Within r2SCAN+SOC, CsRbPdSe2 (space group C2/m, monoclinic) is found to have a volume of the unit cell of 625.2 Å³ and a number of atoms in the cell of 20. Cd3Ga2S6 (space group Fdd2, orthorhombic) was studied in DFT (r2SCAN), where its volume of the unit cell equals 2064 Å³ and its number of atoms in the cell equals 88. orthorhombic BaPbO3 was studied in r2SCAN+rVV10, where its volume of the unit cell equals 312.0 Å³ and its number of formula units Z equals 4. La2AuCuGe2 (space group P-6m2, hexagonal) was studied in LAK, where its volume of the unit cell equals 144.7 Å³, its number of atoms in the cell equals 6 and its volume per atom equals 24.11 Å³. Mg3Rh2Cu (space group P4/mmm, tetragonal) was studied in DFT (PBEsol), where its volume of the unit cell equals 88.56 Å³, its number of atoms in the cell equals 6 and its volume per atom equals 14.76 Å³. Within sX-LDA, H6O2ICl (space group R3m, rhombohedral) is found to have a volume of the unit cell (hexagonal axes) of 388.1 Å³, a number of formula units Z of 3 and a volume per atom of 12.94 Å³. SrPt2O5 (space group P42/mnm, tetragonal) was studied in DFT (r2SCAN), where its volume of the unit cell equals 399.7 Å³ and its number of atoms in the cell equals 32. SnSiC2 (space group Cm, monoclinic) was studied in SevenNet-l3i5 (machine-learned potential), where its volume of the unit cell equals 313.2 Å³ and its number of formula units Z equals 6. GaBP2 (space group P-4m2) was studied in PET-OMAD-S (machine-learned potential), where its volume of the unit cell equals 61.65 Å³ and its number of atoms in the cell equals 4. Within DFT (r2SCAN), Y3N (space group P3m1) is found to have a volume of the unit cell of 285.2 Å³ and a number of atoms in the cell of 12. ZnAl2Se2S2 (space group C2, monoclinic) was studied in r2SCAN+rVV10, where its volume of the unit cell equals 310.1 Å³ and its number of formula units Z equals 2. Within DFT (PBEsol), ZrSiO4 (space group I41/amd) is found to have a volume of the unit cell (24 atoms) of 262.2 Å³. Within DFT-LDA, SnPbSSe (space group Pm, monoclinic) is found to have a volume of the unit cell (8 atoms) of 200.6 Å³. chalcopyrite ZnSnP2 was studied in DFT-LDA, where its volume of the unit cell (16 atoms) equals 346.4 Å³ and its volume per atom equals 21.65 Å³. W3Mo2S10 (space group Cm, monoclinic) was studied in PET-OMAD-S+D3(BJ) (machine-learned potential), where its volume of the unit cell equals 490.1 Å³ and its number of formula units Z equals 2. Within MACE-MPA-0 (machine-learned potential), ScS (space group P-6m2, hexagonal) is found to have a volume of the unit cell (Z = 1) of 36.30 Å³ and a volume per atom of 18.15 Å³.